Calculations on TiTaMo2Ge2 (P4mm) with HSE06 hybrid DFT yield a unit-cell volume (Z = 1) of 95.56 Å³ and a volume per atom of 15.93 Å³.
Calculations on tetragonal CaNiAs₂ (P4/nmm, no. 129) with r2SCAN meta-GGA yield a unit-cell volume of 153.2 Å³ and a number of atoms in the cell of 8.
With rMS-RPBEl, we obtain for VP (P-6m2) a unit-cell volume of 26.47 Å³ and a number of formula units Z of 1.
Calculations on CsRbGeBrCl3 (Imm2) with HSE06 hybrid DFT yield a unit-cell volume (Z = 2) of 493.7 Å³.
Calculations on tetragonal Sr₂TeSe (P4/mmm, no. 123) with PBE+D3(BJ) yield a unit-cell volume (4 atoms) of 133.9 Å³.
Calculations on Cs3Na3As2 (R-3m) with HSE06 hybrid DFT yield a unit-cell volume (hexagonal axes) of 984.9 Å³ and a number of formula units Z of 3.
Calculations on rhombohedral Gd₈C₄Br₃ (R3̄m, no. 166) with r2SCAN+rVV10 yield a unit-cell volume (hexagonal axes, 45 atoms) of 997.7 Å³ and a volume per atom of 22.17 Å³.
With r2SCAN meta-GGA, we obtain for GaAl3Sb3As (Pm) a unit-cell volume (8 atoms) of 221.1 Å³ and a volume per atom of 27.64 Å³.